{"compound": "Ta2Nb3Te4", "space_group": "C2/m", "method": "r2SCAN", "unit cell volume [Å³]": 430.2, "number of formula units Z": 2}
{"compound": "La2IrPd", "space_group": "P21/m", "method": "PBEsol", "cell volume [Å³]": 189.9, "number of formula units Z": 2}